Compound, Space group, Theory, Result
Co3FeLa4O12, "P-1, triclinic", DFT (r2SCAN), net moment 0.00 μB/atom
O8Ru3Ti, "Immm, orthorhombic", DFT (r2SCAN), bulk modulus 255 GPa